We ran r²SCAN on the Sc-Mg-Au compound ScMgAu4 (space group C2/m, No. 12) and found that its E_hull is 13 meV/atom, its cohesive energy per atom is 3.90 eV atom⁻¹, its electronic DOS g(EF) is 0.40 per eV per atom, its band-structure Sommerfeld coefficient γ_band is 5.70 mJ/(mol K²), its theoretical density is 13.17 g cm⁻³ and its E_form (SOC) is -0.673 eV atom⁻¹.
We ran r²SCAN+U on K3Cu2RhF9 (space group C2/m) and found that its E_hull is 50 meV/atom, its electronic DOS g(EF) is 0.06 per eV per atom, its band-structure Sommerfeld coefficient γ_band is 2.2 mJ/(mol K²) and its theoretical density is 4.20 g cm⁻³.
When SrZn2Al4 (space group Cmmm) is calculated with r²SCAN, the E_hull is 43 meV/atom, the cohesive energy per atom is 2.93 eV atom⁻¹, the electronic DOS g(EF) is 0.29 per eV per atom, the band-structure Sommerfeld coefficient γ_band is 4.83 mJ/(mol K²) and the theoretical density is 4.04 g cm⁻³.
When the sodium protactinium oxide Na8PaO6 (space group R-3, No. 148) is calculated with r²SCAN+rVV10, the E_hull is 50 meV/atom, the cohesive energy per atom is 4.21 eV atom⁻¹, the electronic DOS g(EF) is 0.09 per eV per atom, the band-structure Sommerfeld coefficient γ_band is 3.3 mJ/(mol K²), the theoretical density is 3.08 g cm⁻³ and the E_form (SOC) is -2.013 eV atom⁻¹.
We ran r²SCAN on SrAu2P (space group I-4m2) and found that its E_hull is 45 meV/atom, its cohesive energy per atom is 3.75 eV atom⁻¹, its electronic DOS g(EF) is 0.52 per eV per atom, its band-structure Sommerfeld coefficient γ_band is 4.92 mJ/(mol K²), its theoretical density is 9.24 g cm⁻³ and its E_form (SOC) is -0.759 eV atom⁻¹.
When Sc2NiPt3Ga2 (space group P3m1) is calculated with r²SCAN, the E_hull is 28 meV/atom, the cohesive energy per atom is 5.41 eV atom⁻¹, the electronic DOS g(EF) is 0.62 per eV per atom, the band-structure Sommerfeld coefficient γ_band is 11.68 mJ/(mol K²), the theoretical density is 11.04 g cm⁻³ and the E_form (SOC) is -0.965 eV atom⁻¹.
We ran r²SCAN on the zirconium nickel germanide ZrNi2Ge3 (space group I4/mmm, No. 139) and found that its E_hull is 36 meV/atom, its cohesive energy per atom is 4.93 eV atom⁻¹, its electronic DOS g(EF) is 0.31 per eV per atom, its band-structure Sommerfeld coefficient γ_band is 4.44 mJ/(mol K²) and its theoretical density is 7.72 g cm⁻³.
When the strontium calcium silver germanide SrCa2Ag2Ge2 (space group R-3m, No. 166) is calculated with r²SCAN, the E_hull is 33 meV/atom, the cohesive energy per atom is 3.30 eV atom⁻¹, the electronic DOS g(EF) is 0.12 per eV per atom, the band-structure Sommerfeld coefficient γ_band is 2.03 mJ/(mol K²) and the theoretical density is 4.94 g cm⁻³.
When the La-Ga-Al compound La2Ga2Al (space group P4/mbm, No. 127) is calculated with r²SCAN, the E_hull is 76 meV/atom, the cohesive energy per atom is 4.04 eV atom⁻¹, the electronic DOS g(EF) is 0.77 per eV per atom, the band-structure Sommerfeld coefficient γ_band is 9.10 mJ/(mol K²) and the theoretical density is 5.86 g cm⁻³.
We ran r²SCAN+rVV10 on the strontium silver nitride Sr3AgN (space group Pm-3m, No. 221) and found that its E_hull is 80 meV/atom, its cohesive energy per atom is 3.22 eV atom⁻¹, its electronic DOS g(EF) is 0.53 per eV per atom, its band-structure Sommerfeld coefficient γ_band is 6.25 mJ/(mol K²) and its theoretical density is 4.56 g cm⁻³.
When the Cr-Pd-Au compound CrPd5Au6 (space group Immm, No. 71) is calculated with r²SCAN, the E_hull is 11 meV/atom, the cohesive energy per atom is 3.83 eV atom⁻¹, the electronic DOS g(EF) is 0.46 per eV per atom, the band-structure Sommerfeld coefficient γ_band is 13.0 mJ/(mol K²), the theoretical density is 15.12 g cm⁻³ and the E_form (SOC) is -0.135 eV atom⁻¹.
When the molybdenum antimonide MoSb (space group P4/nmm, No. 129) is calculated with r²SCAN+rVV10, the E_hull is 115 meV/atom, the cohesive energy per atom is 4.30 eV atom⁻¹, the electronic DOS g(EF) is 0.49 per eV per atom, the band-structure Sommerfeld coefficient γ_band is 2.30 mJ/(mol K²), the theoretical density is 8.62 g cm⁻³ and the E_form (SOC) is 0.104 eV atom⁻¹.
We ran r²SCAN on the Ca-Mg-Pt compound Ca3Mg4Pt4 (space group Immm, No. 71) and found that its E_hull is 45 meV/atom, its cohesive energy per atom is 4.09 eV atom⁻¹, its electronic DOS g(EF) is 0.34 per eV per atom, its band-structure Sommerfeld coefficient γ_band is 8.7 mJ/(mol K²), its theoretical density is 7.14 g cm⁻³ and its E_form (SOC) is -0.796 eV atom⁻¹.
When Zr6C2N (space group P-31m, No. 162) is calculated with r²SCAN, the E_hull is 58 meV/atom, the cohesive energy per atom is 6.93 eV atom⁻¹, the electronic DOS g(EF) is 0.68 per eV per atom, the band-structure Sommerfeld coefficient γ_band is 14.49 mJ/(mol K²) and the theoretical density is 6.33 g cm⁻³.
We ran r²SCAN on Y3BC3 (space group P4/mmm, No. 123) and found that its E_hull is 10 meV/atom, its cohesive energy per atom is 6.49 eV atom⁻¹, its electronic DOS g(EF) is 0.16 per eV per atom, its band-structure Sommerfeld coefficient γ_band is 2.59 mJ/(mol K²) and its theoretical density is 4.87 g cm⁻³.
We ran r²SCAN on HfTa4Nb3 (space group P4/mmm) and found that its E_hull is 61 meV/atom, its cohesive energy per atom is 7.13 eV atom⁻¹, its electronic DOS g(EF) is 1.38 per eV per atom, its band-structure Sommerfeld coefficient γ_band is 26.08 mJ/(mol K²), its theoretical density is 13.23 g cm⁻³ and its E_form (SOC) is 0.051 eV atom⁻¹.
When Sr2SnBi4 (space group P-4m2) is calculated with r²SCAN+rVV10, the E_hull is 80 meV/atom, the cohesive energy per atom is 3.05 eV atom⁻¹, the electronic DOS g(EF) is 0.29 per eV per atom, the band-structure Sommerfeld coefficient γ_band is 4.69 mJ/(mol K²), the theoretical density is 7.80 g cm⁻³ and the E_form (SOC) is -0.556 eV atom⁻¹.
We ran r²SCAN on HfZr2Zn (space group P4/mmm) and found that its E_hull is 34 meV/atom, its cohesive energy per atom is 4.94 eV atom⁻¹, its electronic DOS g(EF) is 1.04 per eV per atom, its band-structure Sommerfeld coefficient γ_band is 9.80 mJ/(mol K²), its theoretical density is 8.51 g cm⁻³ and its E_form (SOC) is -0.143 eV atom⁻¹.
We ran r²SCAN on the W-Mo-Cr compound WMoCr2 (space group P4/mmm, No. 123) and found that its E_hull is 168 meV/atom, its cohesive energy per atom is 4.98 eV atom⁻¹, its electronic DOS g(EF) is 0.46 per eV per atom, its band-structure Sommerfeld coefficient γ_band is 4.32 mJ/(mol K²), its theoretical density is 11.69 g cm⁻³ and its E_form (SOC) is 0.167 eV atom⁻¹.
When the strontium calcium germanide Sr2CaGe2 (space group P4/mbm, No. 127) is calculated with r²SCAN, the E_hull is 96 meV/atom, the cohesive energy per atom is 3.32 eV atom⁻¹, the electronic DOS g(EF) is 0.64 per eV per atom, the band-structure Sommerfeld coefficient γ_band is 7.55 mJ/(mol K²) and the theoretical density is 3.94 g cm⁻³.
We ran r²SCAN on Sc2Pt2Ga3Al (space group Cm) and found that its E_hull is 17 meV/atom, its cohesive energy per atom is 4.92 eV atom⁻¹, its electronic DOS g(EF) is 0.35 per eV per atom, its band-structure Sommerfeld coefficient γ_band is 6.64 mJ/(mol K²), its theoretical density is 8.77 g cm⁻³ and its E_form (SOC) is -0.974 eV atom⁻¹.
When the Sc-Mg-Ag compound ScMg3Ag (space group Pnma, No. 62) is calculated with r²SCAN, the E_hull is 37 meV/atom, the cohesive energy per atom is 2.50 eV atom⁻¹, the electronic DOS g(EF) is 0.61 per eV per atom, the band-structure Sommerfeld coefficient γ_band is 7.20 mJ/(mol K²) and the theoretical density is 3.51 g cm⁻³.
When ι-Ce7O12 is calculated with r²SCAN+U, the E_hull is 0.0 meV/atom, the electronic DOS g(EF) is 1.37 per eV per atom, the band-structure Sommerfeld coefficient γ_band is 61.2 mJ/(mol K²) and the theoretical density is 6.54 g cm⁻³.
When the palladium copper antimonide Pd12Cu6Sb (space group R-3, No. 148) is calculated with r²SCAN, the E_hull is 32 meV/atom, the cohesive energy per atom is 4.10 eV atom⁻¹, the electronic DOS g(EF) is 0.59 per eV per atom, the band-structure Sommerfeld coefficient γ_band is 26.6 mJ/(mol K²), the theoretical density is 10.95 g cm⁻³ and the E_form (SOC) is -0.145 eV atom⁻¹.
When the lanthanum cobalt rhodium boride LaCoRh2B (space group P4/mmm, No. 123) is calculated with r²SCAN, the E_hull is 118 meV/atom, the cohesive energy per atom is 5.64 eV atom⁻¹, the electronic DOS g(EF) is 0.28 per eV per atom, the band-structure Sommerfeld coefficient γ_band is 3.35 mJ/(mol K²) and the theoretical density is 9.25 g cm⁻³.
We ran r²SCAN on Y2Mn2Cu15 (space group R-3m) and found that its E_hull is 16 meV/atom, its cohesive energy per atom is 3.97 eV atom⁻¹, its electronic DOS g(EF) is 0.44 per eV per atom, its band-structure Sommerfeld coefficient γ_band is 19.6 mJ/(mol K²) and its theoretical density is 7.92 g cm⁻³.
When the Hf-Cu compound HfCu12 (space group I4/mmm, No. 139) is calculated with r²SCAN, the E_hull is 65 meV/atom, the cohesive energy per atom is 4.08 eV atom⁻¹, the electronic DOS g(EF) is 0.37 per eV per atom, the band-structure Sommerfeld coefficient γ_band is 11.4 mJ/(mol K²), the theoretical density is 9.68 g cm⁻³ and the E_form (SOC) is 0.004 eV atom⁻¹.
When the Lu-Pd-Sn compound LuPdSn (space group P-62m, No. 189) is calculated with r²SCAN, the E_hull is 0.0 meV/atom, the cohesive energy per atom is 4.82 eV atom⁻¹, the electronic DOS g(EF) is 0.38 per eV per atom, the band-structure Sommerfeld coefficient γ_band is 2.67 mJ/(mol K²), the theoretical density is 10.64 g cm⁻³ and the E_form (SOC) is -0.917 eV atom⁻¹.
We ran r²SCAN on BiRhSbO6 (space group P-31c, No. 163) and found that its E_hull is 70 meV/atom, its cohesive energy per atom is 4.29 eV atom⁻¹, its electronic DOS g(EF) is 0.50 per eV per atom, its band-structure Sommerfeld coefficient γ_band is 10.62 mJ/(mol K²), its theoretical density is 7.49 g cm⁻³ and its E_form (SOC) is -1.198 eV atom⁻¹.
We ran r²SCAN on the Nb-Mo-Ir compound NbMo4Ir5 (space group P4/mmm, No. 123) and found that its E_hull is 41 meV/atom, its cohesive energy per atom is 6.83 eV atom⁻¹, its electronic DOS g(EF) is 0.55 per eV per atom, its band-structure Sommerfeld coefficient γ_band is 13.0 mJ/(mol K²), its theoretical density is 15.96 g cm⁻³ and its E_form (SOC) is -0.372 eV atom⁻¹.
When the zirconium sulfide Zr2S (space group P-3m1, No. 164) is calculated with r²SCAN, the E_hull is 6 meV/atom, the cohesive energy per atom is 6.02 eV atom⁻¹, the electronic DOS g(EF) is 0.33 per eV per atom, the band-structure Sommerfeld coefficient γ_band is 2.31 mJ/(mol K²) and the theoretical density is 5.84 g cm⁻³.
When Ag3PuI2F6 (space group C2/m, No. 12) is calculated with r²SCAN, the E_hull is 87 meV/atom, the cohesive energy per atom is 3.65 eV atom⁻¹, the electronic DOS g(EF) is 0.55 per eV per atom, the band-structure Sommerfeld coefficient γ_band is 15.7 mJ/(mol K²), the theoretical density is 5.97 g cm⁻³ and the E_form (SOC) is -2.035 eV atom⁻¹.